crystal	symmetry	functional	result
Ca5S4Se	C2/m	HSE06	volume of the conventional unit cell 475.4 Å³; number of formula units Z 2; volume per atom 23.77 Å³
rock-salt NaF	-	BEEF-vdW	conventional cell volume (Z = 4) 105.9 Å³
sinoite (Si2N2O)	-	PBE	volume of the conventional unit cell (Z = 4) 241.9 Å³; volume per atom 12.09 Å³
Co3Al	Fm-3m	PBEsol	cell volume (Z = 4) 176.9 Å³
rhombohedral CdGaAsS	R3m, No. 160	r2SCAN	volume of the conventional unit cell (hexagonal axes, Z = 3) 287.0 Å³
Zr2VAl3	R-3m	r2SCAN	unit cell volume (hexagonal axes, 18 atoms) 318.8 Å³
cubic PdAu7	Fm-3m, No. 225	MACE-MPA-0 (machine-learned potential)	unit cell volume 566.1 Å³; number of atoms in the cell 32
cubic Ba3GeO4	Pm-3m, No. 221	PBEsol	unit cell volume (8 atoms) 155.4 Å³
orthorhombic La3Rh4Si4	Immm, No. 71	r2SCAN	unit cell volume 431.0 Å³; number of formula units Z 2
La2Ni	I4/mcm	HSE06	unit cell volume 326.5 Å³; number of formula units Z 4
K4ZnP2	C2221	PBEsol	unit-cell volume 849.9 Å³; number of atoms in the cell 28
IrCo4	C2/m	PBE	volume of the unit cell 118.1 Å³; number of atoms in the cell 10; volume per atom 11.81 Å³
monoclinic Pt2Cu5	C2/c, No. 15	r2SCAN	unit cell volume 355.9 Å³; number of atoms in the cell 28
monoclinic InTa3O9	C2, No. 5	HSE06	unit-cell volume 628.7 Å³; number of atoms in the cell 52
cubic ScPtAs	F-43m, No. 216	r2SCAN	conventional cell volume (12 atoms) 227.3 Å³
monoclinic PdPt3Ge2Si2	Cc, No. 9	PBE	unit cell volume (32 atoms) 514.0 Å³
tetragonal YAg4	I4/m, No. 87	LDA	cell volume V (10 atoms) 179.0 Å³; volume per atom 17.90 Å³
tetragonal LaInOSe2	P4/nmm, No. 129	r2SCAN	unit cell volume (Z = 2) 230.4 Å³
hexagonal CsPbO(CO3)	P-6, No. 174	r2SCAN	unit-cell volume 240.7 Å³; number of atoms in the cell 14
tetragonal Li2CuVS4	P-42m, No. 111	PET-OMAD-S (machine-learned potential)	volume of the conventional unit cell (8 atoms) 184.1 Å³
monoclinic GaAl6P3As4	C2/m, No. 12	HSE06	unit cell volume 485.0 Å³; number of atoms in the cell 28; volume per atom 17.32 Å³
hexagonal Ti3Se4	P63/m, No. 176	r2SCAN	unit cell volume 305.3 Å³; number of atoms in the cell 14
LiH6AsO6	P21	r2SCAN+rVV10	cell volume V (Z = 2) 197.7 Å³
monoclinic Cu2SiSe3	Cc, No. 9	r2SCAN	unit cell volume 496.1 Å³; number of formula units Z 4
cubic Zn4TeSe3	P-43m, No. 215	PET-OMAD-S (machine-learned potential)	unit cell volume 189.9 Å³; number of formula units Z 1; volume per atom 23.74 Å³
monoclinic Y2AlN	C2/m, No. 12	HSEsol	unit cell volume 157.1 Å³; number of atoms in the cell 8; volume per atom 19.64 Å³
h-BN	P63/mmc, No. 194	LDA	unit cell volume (4 atoms) 34.61 Å³
monoclinic Bi2CoSnO6	C2/c, No. 15	r2SCAN+U+rVV10	unit cell volume 525.2 Å³; number of atoms in the cell 40
cubic In3GaSb4	P-43m, No. 215	r2SCAN+rVV10	volume of the unit cell 264.3 Å³; number of atoms in the cell 8; volume per atom 33.04 Å³
trigonal MgIn2HfO6	P-3m1, No. 164	r2SCAN	unit cell volume (Z = 1) 126.7 Å³
hexagonal PdCu2Sn	P-6m2, No. 187	PBEsol	unit cell volume 65.68 Å³; number of formula units Z 1
trigonal Ni9Ga2Ge	P-3m1, No. 164	PBEsol	unit cell volume (Z = 1) 131.7 Å³; volume per atom 10.98 Å³